DFT results

Compound, Space group, System, Method, Remark, Result
NaSmRhTaO6, "P2_1/m, no. 11", -, "HSE06, on the structure from r2SCAN, of the electrons alone, at long wavelengths", -, index of refraction calculated with HSE06 2.287; HSE06-calculated refractive-index anisotropy Δn 0.035
CoNiB, "Fmmm, no. 69", -, LDA, -, calculated energy band gap 0.00 eV
Co2FeAl, Fm-3m, "Cd substituting for Al, 1 in 8", TASK, doubtful, net spin magnetic moment per cell 43.69 μB
Ni6CuAgGa4, "I4/mmm, no. 139", +3% biaxial strain in the (100) plane, GGA-PBEsol, -, volume per atom 12.3 Å3/atom
BaCuTe2, "P2_1/c, no. 14", -, r2SCANh, -, calculated energy band gap 0.14 eV
SrPbGeO5, "C2/c, no. 15", -, HSE, -, calculated energy band gap 2.82 eV
Mg2InTaO6, "R3, no. 146", -, r2SCAN shifted to the HSE06 gap, -, long-wavelength limit of the optical refractive index n_∞ 1.94; electronic dielectric constant 3.75; index of refraction at 589 nm 1.97; long-wavelength Δn 0.038; double refraction for 589 nm light 0.040; Abbe number (ν_d) 39
TaN(100) contact to 1L HfS2, -, -, r2SCAN+rVV10 with HSE06 band edges, "this method failed a lab check: a barrier's change between two contacts, against spectra", n-SBH 0.264 eV; p-SBH 1.79 eV